Computed values

| Formula | Space group | Theory | Result | observed |
|---|---|---|---|---|
| LaVO2(IO3)4·H2O | P2_1 | DFT (r2SCAN) | energy above hull 0.0 meV/atom; cohesive energy 3.80 eV/atom; density 4.82 g/cm³; formation energy with spin-orbit coupling -1.142 eV/atom | - |
| Al1 Cl4 Hg2 In1 | Cm | r2SCAN+rVV10 | energy above hull 59 meV/atom; cohesive energy 2.79 eV/atom; density 4.86 g/cm³; formation energy with spin-orbit coupling -1.133 eV/atom | - |
| ordered NaSe0.5S0.5 | P-6m2 | DFT (r2SCAN) | energy above hull 6 meV/atom; cohesive energy 2.90 eV/atom; density 2.76 g/cm³ | - |
| CaCuGeO4·H2O | P21/c | r2SCAN+U | energy above hull 0.0 meV/atom; density 3.86 g/cm³ | - |
| As1 F7 Pb1 | P-1 | r2SCAN+rVV10 | energy above hull 0.0 meV/atom; cohesive energy 3.86 eV/atom; density 6.04 g/cm³; formation energy with spin-orbit coupling -2.446 eV/atom | - |
| H1 O2 Sr1 V1 | P4/mmm | DFT (r2SCAN) | energy above hull 0.0 meV/atom; cohesive energy 5.18 eV/atom; density 5.04 g/cm³ | - |
| C22H18Br4O4 | C2/m | r2SCAN+rVV10 | energy above hull 230 meV/atom; cohesive energy 4.93 eV/atom; density 2.13 g/cm³ | - |
| Cu3NbSe3S | R3m | DFT (r2SCAN) | energy above hull 0.0 meV/atom; cohesive energy 4.22 eV/atom; density 5.17 g/cm³ | - |
| C12H16INO2S | P2_1 | r2SCAN+rVV10 | energy above hull 197 meV/atom; cohesive energy 4.56 eV/atom; density 1.86 g/cm³; formation energy with spin-orbit coupling -0.165 eV/atom | - |
| Au4 Cu1 O2 Rb7 | Immm | DFT (r2SCAN) | energy above hull 1 meV/atom; cohesive energy 2.71 eV/atom; density 5.73 g/cm³; formation energy with spin-orbit coupling -0.637 eV/atom | - |
| Ba1 C2 N4 Zn1 | Pbca | DFT (r2SCAN) | energy above hull 0.0 meV/atom; cohesive energy 5.32 eV/atom; density 3.84 g/cm³ | - |
| Ba2 O6 Pu1 | C2/m | DFT (r2SCAN) | energy above hull 111 meV/atom; cohesive energy 5.31 eV/atom; density 6.46 g/cm³; formation energy with spin-orbit coupling -2.700 eV/atom | - |
| Co3 Mg1 O6 | C2 | r2SCAN+U | energy above hull 69 meV/atom; density 5.04 g/cm³ | - |
| C4H4KN3O5 | P2_1/c | r2SCAN+rVV10 | energy above hull 163 meV/atom; cohesive energy 4.90 eV/atom; density 1.96 g/cm³ | - |
| Ce1 F2 I2 O6 | Pna2_1 | DFT (r2SCAN) | energy above hull 0.0 meV/atom; cohesive energy 3.89 eV/atom; density 5.24 g/cm³; formation energy with spin-orbit coupling -1.581 eV/atom | - |
| Ca2InAlF8 | P2/m | DFT (r2SCAN) | energy above hull 118 meV/atom; cohesive energy 5.04 eV/atom; density 3.48 g/cm³ | - |
| RbSb(CO3)2 | C2/c | DFT (r2SCAN) | energy above hull 18 meV/atom; cohesive energy 5.09 eV/atom; density 3.44 g/cm³; formation energy with spin-orbit coupling -1.528 eV/atom | - |
| BaCdSbH | P4/nmm | r2SCAN+rVV10 | energy above hull 45 meV/atom; cohesive energy 2.90 eV/atom; density 6.19 g/cm³; formation energy with spin-orbit coupling -0.728 eV/atom | - |
| Cs1 H2 Se2 Tl1 | I4/m | r2SCAN+rVV10 | energy above hull 21 meV/atom; cohesive energy 2.75 eV/atom; density 5.42 g/cm³; formation energy with spin-orbit coupling -0.526 eV/atom | - |
| Cl4 Cs1 Li1 Sr1 | P2_1/m | r2SCAN+rVV10 | energy above hull 28 meV/atom; cohesive energy 3.89 eV/atom; density 3.07 g/cm³ | - |
| Ba2 Cs1 I5 | Immm | r2SCAN+rVV10 | energy above hull 57 meV/atom; cohesive energy 3.54 eV/atom; density 4.49 g/cm³; formation energy with spin-orbit coupling -1.967 eV/atom | Ba2 Cs1 I5 (P21/c): density = 4.8 g/cm³ |
| BaNpNbO6 | P-31c | DFT (r2SCAN) | energy above hull 92 meV/atom; cohesive energy 6.50 eV/atom; density 6.18 g/cm³; formation energy with spin-orbit coupling -3.181 eV/atom | - |
| C7H5N5O3 | Pnma | r2SCAN+rVV10 | energy above hull 504 meV/atom; cohesive energy 4.90 eV/atom; density 1.69 g/cm³ | - |
| Fr2 O6 Pb3 | C2/m | DFT (r2SCAN) | energy above hull 79 meV/atom; density 8.40 g/cm³; formation energy with spin-orbit coupling -1.066 eV/atom | - |